DFT results

Task: estimate the r2SCAN+U result for FeOF (P2<sub>1</sub>, monoclinic).
Answer: mean Bader basin volume (Fe) 7.7 Å³, mean Bader basin volume (O) 13.1 Å³ and mean Bader basin volume (F) 12.4 Å³

Q: What does PBEsol give for AlKPH (P6<sub>3</sub>mc, hexagonal)?
A: The shear modulus (Hill average) is 27.32 GPa, the Young's modulus (Hill average) is 67.22 GPa, the elastic constant C11 is 96.71 GPa, the elastic constant C12 is 35.17 GPa and the elastic constant C13 is 19.70 GPa.

Q: What does r2SCAN give for BeZnSe<sub>2</sub> (I-42d, tetragonal)?
A: The energy above hull is 10 meV/atom, the cohesive energy is 3.47 eV/atom and the density is 4.88 g/cm³.

Q: What does r2SCAN give for RhSc<sub>2</sub>Ge (P2<sub>1</sub>/m, monoclinic)?
A: The field gradient Vzz (Rh) is 9.70 ×10²¹ V/m², the field gradient's asymmetry (Rh) is 0.57, the field gradient Vzz (Ge) is 12.2 ×10²¹ V/m², the field gradient's asymmetry (Ge) is 0.16, the quadrupole coupling size (Ge) is 58.0 MHz and the highest NQR line (Ge) is 9.65 MHz.

Task: estimate the r2SCAN result for ordered LaIn<sub>0.25</sub>Al<sub>0.75</sub> (R-3m, rhombohedral).
Answer: electrons per atom (filled shells, La 5d) 2.3, band centre from the Fermi level (filled shells, La 5d) -1.83 eV, electrons per atom (filled shells, La 4f) 0.1, band centre from the Fermi level (filled shells, La 4f) -0.99 eV, electrons per atom (filled shells, In 5s) 1.2 and band centre from the Fermi level (filled shells, In 5s) -5.41 eV

Task: estimate the r2SCAN+rVV10 result for C<sub>5</sub>H<sub>4</sub>INO (P2<sub>1</sub>/c, monoclinic).
Answer: energy above hull 331 meV/atom, cohesive energy 4.84 eV/atom, density 2.39 g/cm³ and formation energy with spin-orbit coupling -0.090 eV/atom

Task: estimate the rev-vdW-DF2 result for GaSnSe (P-3m1).
Answer: density 5.59 g/cm³, energy above competing phases 110 meV/atom and states at Fermi level 0.32 per eV per atom

Task: estimate the r2SCAN with HSE06 band edges result for a substitutional Sn impurity at the In site (Sn<sub>In</sub>) in ordered In<sub>1.5</sub>Ga<sub>0.5</sub>O<sub>3</sub> (R-3, rhombohedral) (in the growth that favours it most).
Answer: formation energy with Fermi level in mid gap -1.46 eV